| crystal | space group | system | theory | volume [Å³ per atom] |
|---|---|---|---|---|
| tetragonal Rh2NiFe | I-4m2 | - | r2SCAN | 12.8 |
| rhombohedral BiSr3O6 | R-3 | +0.5% uniaxial strain parallel to [0001] | MACE-MPA-0 (machine-learned potential) | 17.3 |
| KTlAgCl4 | Cmcm | - | r2SCAN+rVV10 | 27.6 |
| MgCdZn2O4 | Pmm2 | - | HSE06 | 12.9 |